Computed values

Within r²SCAN, Mg<sub>4</sub>NiSb (Cmce) is found to have a conventional cell volume (48 atoms) of 998.4 Å³.

Within r²SCAN, Cd<sub>2</sub>In<sub>2</sub>O<sub>5</sub> (R3m) is found to have a unit cell volume (hexagonal axes) of 396.3 Å³ and a number of formula units Z of 3.

Li<sub>2</sub>SnSSe<sub>2</sub> (Imm2) was studied in MS0, where its cell volume equals 288.3 Å³, its number of formula units Z equals 2 and its volume per atom equals 24.02 Å³.

Within r²SCAN-L, D022 TiAl3 (I4/mmm) is found to have a volume of the conventional unit cell (Z = 2) of 123.8 Å³ and a volume per atom of 15.48 Å³.

Within MACE-MPA-0 (machine-learned potential), TiCoNi4Al8 (P2/m) is found to have a conventional cell volume (14 atoms) of 193.9 Å³.

NaReO4 (I41/amd) was studied in r²SCAN, where its volume of the conventional unit cell (24 atoms) equals 368.9 Å³.

Within LDA, Cs<sub>4</sub>Ba<sub>3</sub>Na<sub>5</sub> (Amm2) is found to have a conventional cell volume (24 atoms) of 1337 Å³.

Within rev-vdW-DF2, LaFeGe<sub>3</sub> (I4mm) is found to have a conventional cell volume of 195.0 Å³ and a number of formula units Z of 2.